First-principles data

[Boltzmann equation in PET-MAD, on a structure that the potential relaxed and DFT didn't, with Zn's mass set to 9] tetragonal CdZnSi2P4 (#82), temperature: 300, mass of: Zn, mass: 9.0: mean lattice thermal conductivity at 300 K by the Boltzmann equation in a learned potential, with one element's mass changed = 16.10 W/(m K), lattice thermal conductivity in its best direction at 300 K by the Boltzmann equation in a learned potential, with one element's mass changed = 16.54 W/(m K), lattice thermal conductivity in its worst direction at 300 K by the Boltzmann equation in a learned potential, with one element's mass changed = 15.22 W/(m K), ratio of the best direction's lattice thermal conductivity to the worst's at 300 K by the Boltzmann equation in a learned potential, with one element's mass changed = 1.09, mean lattice thermal conductivity with one isotope of each element at 300 K by the Boltzmann equation in a learned potential, with one element's mass changed = 16.55 W/(m K), mean width of the phonons, as a share of their frequency, at 300 K by the Boltzmann equation in a learned potential, with one element's mass changed = 0.59 %